{"compound": "orthorhombic Rb2TeSe2", "space_group": "Cmc21", "method": "r2SCAN and r2SCAN+rVV10", "highest polar longitudinal optical phonon frequency [1/cm]": 218}
{"compound": "hexagonal tungsten carbide (10-10)/tetragonal zirconium silicon selenide (001)", "method": "r2SCAN+rVV10", "ideal work of separation (W_sep) [J/m2]": 0.54, "minimum atom–atom distance between film and substrate [Å]": 2.08, "ΔΦ (film relative to the substrate) [eV]": 0.57}
{"compound": "tetragonal TaZn2Ga4", "space_group": "I4/mmm", "method": "r²SCAN", "remark": "metallic, and in good metals electrons carry most of the heat", "Pugh's ductility index (B/G)": 1.64, "longitudinal wave speed cL [km/s]": 4.80, "transverse elastic wave velocity vt [km/s]": 2.78, "average elastic wave velocity vm [km/s]": 3.09, "Debye temp. [K]": 360, "glass limit of κ_lat [W m-1 K-1]": 0.88}
{"compound": "tetragonal RaAu2I6", "space_group": "I4/mmm", "method": "PBEsol", "lowest zone-center optical phonon frequency (negative if imaginary) [1/cm]": 31.83}
{"compound": "cubic ScPdAgZn", "space_group": "F-43m", "method": "r²SCAN", "color coordinate L*": 67, "a* value": 16, "b* (CIELAB color)": 4, "CIELAB chroma C*": 17}
{"compound": "monoclinic Rb2NaUCl6", "space_group": "P21/c", "method": "r2SCAN+U", "n(Rb 4p) per atom summed over filled states": 6.0, "mean energy of the filled rubidium 4p states measured from the valence band edge [eV]": -11.56, "n(U 6d) per atom summed over filled states": 1.7, "n(U 5f) per atom summed over filled states": 3.2, "mean energy of the filled uranium 5f states measured from the valence band edge [eV]": -0.09, "n(Cl 3p) per atom summed over filled states": 5.6}
{"compound": "monoclinic AlVW2O8", "space_group": "P2/c", "system": "at 600 K", "method": "r2SCAN+U", "cutoff frequency for 50% of the phonon heat transport [1/cm]": 69, "cutoff frequency for 90% of the phonon heat transport [1/cm]": 242}
{"compound": "monoclinic Ca5Mg3Cl16", "space_group": "Cm", "method": "r2SCAN+rVV10", "shortest Mg–Cl distance [Å]": 2.49, "shortest Ca–Cl distance [Å]": 2.68}